Computed values

compound & space group & system & method & remark & result \\
\hline
RhCuTi₄ & No. 123 & - & r²SCAN & - & reflectivity at 589 nm 61.57 %; optical constant n at 589 nm 3.631; k (589 nm) 4.043; optical constant n at 193 nm 1.085; k (193 nm) 2.419 \\
SrIrO4 & Pbcm & - & HSE06 & - & calculated smallest direct band-gap energy Eg,dir 1.20 eV \\
Ta₂MgS₄ & No. 44 & at T = 600 K & r²SCAN & - & median group velocity of heat-carrying phonons along the direction of lowest thermal conductivity 3.2 km/s; τ_median of heat carriers along the axis of smallest κ 14 ps \\
GaK₃SiO₅ & No. 33 & - & r²SCAN & - & enthalpy of formation -2.32 eV atom⁻¹ \\
ordered W₀.₇₅Mo₀.₂₅C & No. 35 & - & r²SCAN & - & a 5.663 Å; cell length b 5.821 Å; unit cell dimension c 5.046 Å; density 13.89 g cm⁻³; mean nearest-neighbor separation 2.195 Å \\
alpha-HIO₃ & - & - & r²SCAN+rVV10 & - & mean Bader charge on hydrogen atoms 0.65 e; mean Bader charge on iodine atoms 2.75 e; mean Bader charge on oxygen atoms -1.13 e \\
Ga₄Pt₂RhBa & No. 166 & - & r²SCAN & - & Ba 5d projected DOS at the Fermi level (states/eV per Ba atom) 0.48; Rh 4d projected DOS at the Fermi level (states/eV per Rh atom) 0.71; Pt 5d projected DOS at the Fermi level (states/eV per Pt atom) 0.44; Ga 4s projected DOS at the Fermi level (states/eV per Ga atom) 0.10; Ga 4p projected DOS at the Fermi level (states/eV per Ga atom) 0.41 \\
Co₂TaTi₃ & No. 123 & - & r²SCAN & - & free-carrier plasma frequency 3.85 eV; √⟨v_F²⟩ 3.36 ×10⁵ m/s; ρ·λ 12.3 ×10⁻¹⁶ Ω m²; minimum plasma energy ħω_p 2.71 eV; maximum plasma energy ħω_p 4.30 eV; resistivity–mean free path product along the best axis 9.94 ×10⁻¹⁶ Ω m² \\
Ga₂BaGe₂ & No. 139 & lattice fixed to that of BaSn₂Ge₂ & mBEEF & - & D(E) averaged from about 0.2 eV below to about 0.2 eV above EF 0.581 states/eV per atom \\
SrGeSe₂ & No. 26 & - & r²SCAN and r²SCAN+rVV10 & signs depend on the cell's orientation & r51^ion 2.18 pm/V; r33^ion 2.51 pm/V; r13^ion 0.21 pm/V; r42^ion 0.38 pm/V; r23^ion -0.55 pm/V \\
Sr2TcO4 & I4/mmm & - & r²SCAN & - & ab-plane hole mass 1.1 m_e \\
Ir₄CrTi₅ & No. 123 & - & r²SCAN & - & Bader volume averaged over Ti sites 9.3 Å³; Bader volume averaged over Cr sites 16.0 Å³; Bader volume averaged over Ir sites 21.1 Å³ \\